First-principles data

Formula  Space group  Case  Theory  Remark  Result  lab value
zinc blende AlP  -  at 1 GPa  LDA  -  harmonic average of the effective mass of holes over crystal directions 0.349 mₑ  -
GaBAs2  P-4m2  -  PBEsol  -  average volume per atom 17.8 Å³ per atom  -
NiN2O6  Pa-3  -  LDA  -  maximum local spin moment 1.532 μB  -
Rb2GeIBr3  Cm  -  r2SCAN  -  magnetic moment per atom 0.00 Bohr magnetons per atom  -
Ni2Mn3V3O12  R3  -  r²SCAN+rVV10  -  site magnetic moment (max.) 3.58 μB; μ_0M_s 0.72 T; Fermi-level spin polarization magnitude 100 %; lowest energy among non-FM spin configurations, referenced to FM -44 meV per magnetic atom  -
NaTl4O2I  I4/mcm  -  r²SCAN+rVV10  -  magnetic moment per atom 0.00 Bohr magnetons per atom  -
YPt2  Fd-3m  -  isotropic Eliashberg theory in PBEsol  -  isotropic Migdal–Eliashberg critical temperature 0.8 K  superconducting temperature = 1.57 K (C15)
BaSe7O15  Pm  -  r²SCAN+rVV10  -  average volume per atom 14.9 Å³ per atom  -
In3SBr7  P3m1  -  r²SCAN+rVV10  -  largest principal effective mass of holes 7.00 mₑ; energy separation to the next band at the valence band maximum 0.09 eV; closest approach in energy of the next band to the lowest conduction band in the vicinity of the CBM 0.29 eV; smallest separation ΔE_min to the next band for near-edge hole states 0.00 eV; mean conduction-band effective mass parallel to the layers 0.29 mₑ  -
Ni3Si  Pm-3m  -  r2SCAN  -  average volume per atom 10.4 Å³ per atom  -
CdO  P42/mnm  -  r2SCAN  -  volumetric mass density 6.28 g/cm³; cohesive energy 3.10 eV/atom  CdO (Fm-3m): density = 8.15 g/cm³ (293 K, crystalline), cohesive energy = 148 kcal/mol
BaSrHg2O4  C2/m  -  r2SCAN  -  volumetric mass density 6.52 g/cm³; signed distance to the hull of all other phases (positive above) 7 meV/atom; cohesive energy 3.82 eV/atom  -
AlB2-type ZrB2  P6/mmm  at 10 GPa  LDA  -  B0 299 GPa  ZrB2 (P6/mmm) at ambient pressure: bulk modulus = 218 GPa
V6O13  Fmmm  -  PBEsol+DMFT at 600 K  -  spectral weight on magnetic ions normalised to the total at the poorer edge of the DMFT energy gap, assigned 0 if there is no gap or a broad band sets it 0.0 %  -
GaAlN2  R-3m  -  PET-OMAD-S (machine-learned potential)  -  elastic stiffness constant C44 128.9 GPa; Hill-averaged Poisson ratio 0.239; longitudinal wave speed cL in a polycrystal 8.923 km s⁻¹; transverse sound velocity vt of the polycrystalline aggregate 5.227 km s⁻¹; θD from elastic constants 834.0 K  -
cubic SrTiO3  Pm-3m  neutral O self-interstitial (O_i), 40-atom cell  r²SCAN+rVV10  -  calculated widest band gap in the vicinity of the Fermi level 1.773 eV; calculated occupied-unoccupied gap 1.773 eV  undoped SrTiO3 (Pm-3m): band gap = 3.2 eV (298 K)
1T-HfS2  P-3m1  isolated sheet, 1 layer  PET-OMat-S+D3(BJ) (machine-learned potential)  -  cleavage energy Ecl 0.40 J m⁻²  -
Nb3B4H4  Cmmm  no spin  r2SCAN  -  B0 75 GPa  -
MnFeCo4Ge2  P4/mmm  -  r2SCAN  -  site magnetic moment (max.) 3.32 μB; μ_0M_s 1.39 T; Fermi-level spin polarization magnitude 100 %; lowest energy among non-FM spin configurations, referenced to FM 154 meV per magnetic atom  -
Li2HgSc2Te5  R3m  -  r²SCAN+rVV10  -  formation enthalpy -1.11 eV/atom  -
Ni2Be2As  P-3m1  -  PBE  -  formation enthalpy 0.06 eV/atom  -
InCrO3  R3c  start: HSE06  spin-polarised G0W0@HSE06  -  energy of the lowest unoccupied d state relative to the CBM (G0W0 on HSE06) 0.90 eV  -
CsCl-type LaCd  Pm-3m  -  PBEsol  -  formation enthalpy -0.31 eV/atom  -
LaHCl  R-3m  -  rev-vdW-DF2  -  monolayer ionization potential 3.77 eV; vacuum level difference across the freestanding monolayer 0.00 eV; calculated bandgap difference ΔEg (isolated layer minus bulk crystal) 0.00 eV; net sheet magnetisation of a free-standing layer 0 μB per nm²; E_exf 12.7 meV/Å^2  -
MnFe7  R-3m  -  r2SCAN  -  site magnetic moment (max.) 3.46 μB; μ_0M_s 2.67 T; Fermi-level spin polarization magnitude 64 %; lowest energy among non-FM spin configurations, referenced to FM 25 meV per magnetic atom  -
PaPt3  P63/mmc  -  PBEsol with the coupling to phonons  -  Sommerfeld constant γ 5.76 mJ/(mol K²)  -
KNaRhH5  Pmm2  -  r2SCAN  -  average volume per atom 13.1 Å³ per atom  -
La2PtN2  I4/mmm  -  HSE06  -  calculated minimum vertical gap between the valence and conduction bands 0.19 eV; volumetric mass density 9.39 g/cm³  -
B2 MgAu  Pm-3m  -  r2SCAN  -  EPC constant λ 0.395; mean free path le of conduction electrons at room temperature 15.92 nm  -
BaPbW2O8  I-4  -  LDA  -  longitudinal wave speed cL in a polycrystal 3.790 km s⁻¹; transverse sound velocity vt of the polycrystalline aggregate 1.802 km s⁻¹; θD from elastic constants 245.3 K  -
2 nm thick TiN with S-decorated Σ5(210) grain boundaries  -  -  PBE  -  E_sol(Cu) 1.51 eV; migration barrier of copper 1.02 eV; specific grain-boundary energy -0.440 J m⁻²  -
TiTaO4  I-4m2  -  r2SCAN  the magnetic order is undecided  site magnetic moment (max.) 0.54 μB; μ_0M_s 0.12 T; Fermi-level spin polarization magnitude 75 %; lowest energy among non-FM spin configurations, referenced to FM 2.4 meV per magnetic atom  -